Compound, Space group, Theory, Remark, Result
PdK2C2, P-3m1, DFT-r2SCAN, -, volume of the unit cell (5 atoms) 119.1 Å³; volume per atom 23.82 Å³
SnZn2BaGe, Imm2, PET-MAD-S 1.6 (machine-learned potential), -, volume of the conventional unit cell 237.1 Å³; number of formula units Z 2
Ti4GeN3, P63/mmc, DFT-r2SCAN, -, unit cell volume 177.4 Å³; number of atoms in the cell 16
La3Fe5TiO14, P321, PBE+U, -, cell volume 311.9 Å³; number of atoms in the cell 23
ordered Ga0.5Al0.5Sb0.625As0.375, P3m1, DFT-PBEsol, -, conventional cell volume 424.8 Å³; number of atoms in the cell 16; volume per atom 26.55 Å³
Bi8Te3, R-3m, mBEEF, -, "volume of the conventional unit cell (hexagonal axes, 33 atoms) 1139 Å³; volume per atom 34.50 Å³"
Cu2Ag3Co, P4mm, PET-OMat-S (machine-learned potential), -, conventional cell volume (Z = 1) 87.97 Å³
Pt2IrB2, P63/mmc, DFT-r2SCAN, -, volume of the conventional unit cell 119.8 Å³; number of atoms in the cell 10; volume per atom 11.98 Å³
Nb18Fe4O51, C2/m, DFT-r2SCAN, -, conventional cell volume 1987 Å³; number of formula units Z 2; volume per atom 13.61 Å³
ordered Sn0.5Si0.5O2, P63, r2SCAN+D3(BJ), -, volume of the unit cell 225.9 Å³; number of atoms in the cell 12
Al2Sc, I41/amd, DFT-r2SCAN, -, volume of the unit cell (24 atoms) 433.0 Å³
HgBeGe2As4, I-42m, PET-OMat-S (machine-learned potential), -, unit cell volume 370.7 Å³; number of atoms in the cell 16
ZrPbO3, P4mm, DFT (LDA), -, unit cell volume 70.19 Å³; number of formula units Z 1
Cu4Y2Sb5, I4/mmm, DFT-r2SCAN, -, cell volume 474.6 Å³; number of formula units Z 2
ZrSi3O8, P2/m, DFT (LDA), -, volume of the unit cell (12 atoms) 106.3 Å³
RhCuCs2F6, Fm-3m, DFT-PBEsol, -, volume of the unit cell 610.4 Å³; number of formula units Z 4; volume per atom 15.26 Å³
chalcopyrite InAgTe2, -, DFT (LDA), -, volume of the unit cell (Z = 4) 512.1 Å³
InAl3P4, Pmm2, GFN1-xTB (tight binding), -, unit cell volume 181.3 Å³; number of atoms in the cell 8
SnRuSr2O6, P4/mbm, DFT-PBE, -, cell volume V (20 atoms) 261.5 Å³; volume per atom 13.08 Å³
Cr8K5S16, R-3m, DFT-r2SCAN, -, cell volume (hexagonal axes) 1936 Å³; number of atoms in the cell 87
Pt5ScSb, P4/mmm, r2SCAN+D3(BJ), -, conventional cell volume (Z = 1) 119.2 Å³; volume per atom 17.03 Å³
rutile VO2, P42/mnm, MACE-MPA-0 (machine-learned potential), doubtful: it relaxed to a cell whose proportions differ from the given one's by over 8%, cell volume 62.02 Å³; number of atoms in the cell 6
Au4Pt5, I4/mmm, PET-OMat-S (machine-learned potential), -, unit cell volume 298.2 Å³; number of formula units Z 2
PuCs2Br6, Fm-3m, r2SCAN+rVV10, -, volume of the unit cell (36 atoms) 1311 Å³
CaAt2, P-3m1, HSE06+D3, -, cell volume V 134.5 Å³; number of formula units Z 1
ZnAgCuGeS4, I-4, vdW-DF2, -, conventional cell volume (16 atoms) 359.5 Å³; volume per atom 22.47 Å³
Ga4Cu8MnSr, I4/mcm, DFT-PBE, -, unit cell volume 852.3 Å³; number of atoms in the cell 56
AlAuCu2, F-43m, DFT-PBEsol, -, unit-cell volume 217.0 Å³; number of formula units Z 4; volume per atom 13.57 Å³
hexagonal GaPtMn, -, DFT-PBEsol, -, cell volume V (6 atoms) 86.04 Å³
ordered Ge0.25Si0.75, P-4m2, DFT-PBEsol, -, volume of the unit cell 82.56 Å³; number of atoms in the cell 4
MnN, I4/mmm, PET-OMat-S (machine-learned potential), -, volume of the unit cell 33.54 Å³; number of formula units Z 2
Nb10ReNi, I4/mmm, DFT-HSE06, -, unit cell volume 406.5 Å³; number of formula units Z 2